hexagonal ReSSe (space group P6_3mc) was studied in PBE+D3(BJ), where its cell volume (6 atoms) equals 107.1 Å³ and its volume per atom equals 17.86 Å³.
Within PET-MAD-S 1.6 (machine-learned potential), monoclinic Nb2WMo8 (space group C2/m) is found to have a cell volume of 355.5 Å³ and a number of atoms in the cell of 22.